Calculated properties

| formula | symmetry | system | theory | remark | result |
|---|---|---|---|---|---|
| intermetallic Y₄Ag₃Al | P4/mmm | - | DFT-r2SCAN | - | plasma frequency 3.65 eV; rms Fermi velocity 4.34 ×10⁵ m/s; resistivity times mean free path 17.0 ×10⁻¹⁶ Ω m²; lowest plasma frequency 3.18 eV; highest plasma frequency 3.86 eV; resistivity times mean free path along best axis 15.8 ×10⁻¹⁶ Ω m² |
| calcium yttrium sulfide (Ca₂YS₃) | P3̄m1 | uniaxial strain ∥ [0001]: +3%, transverse dimensions constant | DFT-HSE06 | - | calculated band gap 0.00 eV |
| SnWMoS6 | - | neutral S vacancy (next to 1 Mo and 2 Sn) in a sheet, 27-atom cell | LAK | doubtful: the moment doesn't fit the electron count, so bands are partly filled on this k-mesh | net spin moment of the cell 1.5 μB; largest spin moment on one atom 1.173 μB |
| intermetallic SrLaIr | P3m1 | - | r²SCAN+rVV10 | - | states at Fermi level with spin-orbit coupling 0.47 per eV per atom |
| magnesium cadmium oxide (Mg₃CdO₄) | P4̄3m | - | vdW-DF3-opt1 | - | bulk modulus 116 GPa |
| Ti₄CBi₂ | I4/mmm | - | DFT-r2SCAN | - | log moment slope with log volume 4.20; hydrostatic bulk modulus 83.2 GPa |
| La6CoRhIn2 | P-1 | - | DFT-r2SCAN | - | density 6.45 g/cm³ |
| silver zinc vanadium oxide (AgZnVO₄) | I4̄ | Al on the Zn site (Al_{Zn}) | r²SCAN with HSE06 band edges | further charges may be stable | unpaired electrons (charge +1) 0.00; unpaired electrons (charge 0) 1 |